Simulation summary

| formula | space group | theory | result |
|---|---|---|---|
| Sc4SiBr6 | No. 55 | r2SCAN+rVV10 | volume of the conventional unit cell (22 atoms) 625.0 Å³; volume per atom 28.41 Å³ |
| MgSc6Si2Se14 | P3 | r2SCAN meta-GGA | cell volume (23 atoms) 504.8 Å³ |
| Hf2ZrSSe5 | Cm | r2SCAN+D3(BJ) | cell volume 448.1 Å³; number of atoms in the cell 18 |
| Ni6PtFe | No. 123 | MACE-MPA-0 (machine-learned potential) | unit cell volume (Z = 1) 93.72 Å³ |